[r²SCAN with HSE06 band edges] largely disordered Ni3Zr on amorphous HfO2 with 2 O/nm² between them (remark: a learned potential made the glass; doubtful): E_F − E_v at the interface = 4.008 eV
[r²SCAN with HSE06 band edges] crystalline W3Zr in contact with a-Al2O3, with 2 interfacial O atoms per nm² (remark: a learned potential made the glass; doubtful): E_F − E_v at the interface = 4.374 eV
[r²SCAN with HSE06 band edges] Ga3Ni in contact with a-HfSiO4 (remark: a learned potential made the glass; doubtful): E_F − E_v at the interface = 4.629 eV
[r²SCAN with HSE06 band edges] Pd3Ni on amorphous ZrO2 (remark: a learned potential made the glass; doubtful): E_F − E_v at the interface = 3.07 eV
[r²SCAN with hybrid band edges] a-Sc0.9Y0.1O1.5/GaN (remark: a learned potential made the glass): valence band discontinuity (hole barrier) = 1.163 eV
[r²SCAN with HSE06 band edges] crystalline Ti3VN4 in contact with a-HfO2, with 7 interfacial O atoms per nm² (remark: a learned potential made the glass; doubtful): E_F − E_v at the interface = 2.387 eV
[r²SCAN with hybrid band edges] amorphous Hf0.5Si0.5O1.22N0.52 on GaN (remark: a learned potential made the glass): valence band discontinuity (hole barrier) = 0.135 eV
[r²SCAN+rVV10 with HSE06 band edges] film of tetragonal Ni2B (110) on orthorhombic TlI (010) (remark: this method failed a lab check: a barrier's change between two metals on one substrate): E_F − E_v at the interface = 1.57 eV